{"formula": "Zn3GeF8", "sg": "Cm", "case": "electron transport", "xc": "HSE06 + spin-orbit coupling", "maximum PF/τ at 300 K [×10¹⁰ W/(m K² s)]": 12, "maximum PF/τ at 600 K [×10¹⁰ W/(m K² s)]": 24, "maximum PF/τ at 900 K [×10¹⁰ W/(m K² s)]": 31}